Within r2SCAN+rVV10, KAmS2 (potassium americium sulfide) [#166] is found to have a μ_Am of 5.88 μB and a μ_S of -0.12 μB.
Within r2SCAN+U, CaMnTi(PO4)3 [#9] is found to have a μ_Mn of 3.28 μB.
Within r2SCAN, intermetallic Co3Ni3Cu [#176] is found to have a μ_Co of 2.00 μB, a μ_Ni of 0.78 μB and a μ_Cu of 0.09 μB.
intermetallic ScZrAl [#129] was studied in r2SCAN, where its μ_Sc equals 0.09 μB.
Rb3CdF6 (rubidium cadmium fluoride) [#14] was studied in r2SCAN, where its μ_Cd equals 0.20 μB.
CoMnO4 [C2/m] was studied in r2SCAN+U+rVV10, where its μ_Co equals 1.14 μB.
Within r2SCAN+rVV10, TlAuUTe3 [P21/m] is found to have a μ_Au of -0.03 μB and a μ_U of 2.27 μB.
EuBi2S4 (europium bismuth sulfide) [#62] was studied in r2SCAN, where its μ_Eu equals 6.81 μB.
CaInPuCl6 [P-31c] was studied in r2SCAN+rVV10, where its μ_Pu equals 4.71 μB.
Within r2SCAN+rVV10, Ba2RuRhSi2 (barium ruthenium rhodium silicide) [#115] is found to have a μ_Ba of 0.07 μB.
Within r2SCAN+U, La2ScTiO6 [P21/c] is found to have a μ_Ti of 0.66 μB.
Within r2SCAN, AgPtF6 (silver platinum fluoride) [#2] is found to have a μ_Pt of 0.10 μB.
Within r2SCAN, FeRh4Zn2Si (iron rhodium zinc silicide) [#123] is found to have a μ_Fe of 3.46 μB, a μ_Rh of 0.33 μB and a μ_Si of -0.03 μB.
Within r2SCAN+rVV10, intermetallic BaSrCuGa [#160] is found to have a μ_Ba of 0.04 μB.
Within r2SCAN+rVV10, C22H16CuN10O6 [#2] is found to have a μ_Cu of 0.67 μB.
Within r2SCAN, intermetallic Ni3Pt7Cu2 [#69] is found to have a μ_Cu of 0.04 μB.